DFT results

Calculations on AuAgCl5 (space group C2/m) with GGA-PBEsol (remark: doubtful: the cells may differ in a second way, such as a distortion that only some of them made, so their differences needn't come from the stated change) yield a conventional cell volume of 389.8 Å³, a number of formula units Z of 2 and a volume per atom of 27.84 Å³. With DFT-LDA, we obtain for rock salt zirconium nitride (space group No. 225) a conventional cell volume of 91.84 Å³ and a number of formula units Z of 4. Calculations on CuInSe2 (copper indium diselenide) (space group No. 166) with r²SCAN yield a conventional cell volume (hexagonal axes, Z = 3) of 243.0 Å³. Calculations on Li2CuAlN2 (space group Pmn21) with GGA-PBE yield a conventional cell volume of 115.0 Å³, a number of atoms in the cell of 12 and a volume per atom of 9.586 Å³. Calculations on In3Se2S2 (space group No. 12) with r²SCAN+rVV10 yield a conventional cell volume of 706.4 Å³ and a number of formula units Z of 4. With r²SCAN, we obtain for MgGaAlTe4 (space group I-4) a conventional cell volume (Z = 2) of 458.6 Å³ and a volume per atom of 32.76 Å³. With GGA-PBEsol, we obtain for pyrite-type NiS2 (space group Pa-3) a conventional cell volume of 168.3 Å³ and a number of atoms in the cell of 12. Calculations on NiPt9Ga2 (space group P4/mmm) with r²SCAN yield a conventional cell volume (Z = 1) of 177.0 Å³. With r²SCAN, we obtain for MnCo (space group No. 221) a conventional cell volume of 22.94 Å³, a number of formula units Z of 1 and a volume per atom of 11.47 Å³. With r²SCAN+rVV10, we obtain for Fe4SnSe3S2 (space group No. 1) a conventional cell volume (Z = 4) of 876.0 Å³. Calculations on Cd3AsBr3 (space group No. 6) with r²SCAN+rVV10 yield a conventional cell volume of 220.2 Å³ and a number of formula units Z of 1. Calculations on Sc5GaSi2 (space group No. 140) with r²SCAN yield a conventional cell volume (Z = 4) of 640.3 Å³ and a volume per atom of 20.01 Å³. Calculations on LaSb (lanthanum antimonide) (space group No. 216) with SCAN+rVV10 yield a conventional cell volume of 377.2 Å³, a number of atoms in the cell of 8 and a volume per atom of 47.15 Å³. Calculations on NaFeGe2O6 pyroxene with r²SCAN (remark: not the ground state) yield a conventional cell volume of 470.8 Å³ and a number of atoms in the cell of 40. With r²SCAN+rVV10, we obtain for AgIn (space group No. 166) a conventional cell volume (hexagonal axes, 6 atoms) of 121.5 Å³. Calculations on La2VAsO8 (space group No. 119) with GGA-PBEsol yield a conventional cell volume (24 atoms) of 358.8 Å³. With optB88-vdW, we obtain for InBNP (space group P3m1) a conventional cell volume of 57.68 Å³ and a number of formula units Z of 1. Calculations on B2 RuGa (space group Pm-3m) with GGA-PBEsol yield a conventional cell volume (Z = 1) of 26.89 Å³ and a volume per atom of 13.45 Å³. Calculations on TiP3TeO12 (space group R3c) with r²SCAN yield a conventional cell volume (hexagonal axes, 102 atoms) of 1427 Å³ and a volume per atom of 13.99 Å³. With r²SCAN, we obtain for MnFe4Ni3 (space group No. 5) a conventional cell volume (16 atoms) of 187.5 Å³. Calculations on Mg2NiS3O (space group No. 38) with GGA-PBEsol yield a conventional cell volume of 221.2 Å³, a number of formula units Z of 2 and a volume per atom of 15.80 Å³. With r²SCAN, we obtain for rock salt potassium fluoride a conventional cell volume of 151.4 Å³ and a number of formula units Z of 4. Calculations on EuNi3N3 (space group No. 148) with r²SCAN+rVV10 yield a conventional cell volume (hexagonal axes) of 1079 Å³, a number of atoms in the cell of 84 and a volume per atom of 12.84 Å³. With OFR2, we obtain for HfZr3Ga4Sb4 (space group I4mm) a conventional cell volume of 508.4 Å³, a number of formula units Z of 2 and a volume per atom of 21.18 Å³.